According to HSE06, InSbF₄ [P2₁/c, no. 14] has a theoretical VBM–CBM gap of 3.83 eV. According to r2SCAN, Cu₉Be₄AuSi₄B₂S₂₀ [I4̄, no. 82] has a theoretical VBM–CBM gap of 2.11 eV. At the LDA level, Li₄OBrI [I4mm, no. 107] shows a theoretical VBM–CBM gap of 4.06 eV. At the TASK level, CuGaO₂ [I4̄2d, no. 122] shows a theoretical VBM–CBM gap of 0.00 eV. In the lab, CuGaO2 (phase not stated) shows an optical gap of 3.6 eV (direct absorption edge, at F and L points). According to HISS, LuScTe₂BrCl [Pmm2, no. 25] (+1.5% biaxial strain in the (001) plane) has a theoretical VBM–CBM gap of 1.78 eV. According to TPSS, Ca₄O₃ [P4̄3m, no. 215] has a theoretical VBM–CBM gap of 0.73 eV. According to HSE06, ordered Sn₀.₁Ge₀.₃Si₀.₆ [Imm2, no. 44] (+0.75% shear strain between [001] and [010]) has a theoretical VBM–CBM gap of 0.71 eV. According to r2SCAN, La₂Ag₃Al₄Ge [P4̄m2, no. 115] has a theoretical VBM–CBM gap of 0.00 eV. According to HSE06, AlB₂N₃ [I4̄m2, no. 119] (at 6 GPa) has a theoretical VBM–CBM gap of 4.66 eV. At the r2SCAN level, Sc₅TiIn₆ [Immm, no. 71] shows a theoretical VBM–CBM gap of 0.00 eV. At the HSE06 level, Pb₃EuCl₈ [R3̄m, no. 166] shows a theoretical VBM–CBM gap of 1.11 eV. According to r2SCAN, Hf₂FeIr₃ [Cmmm, no. 65] (-0.75% uniaxial strain along [001]) has a theoretical VBM–CBM gap of 0.00 eV.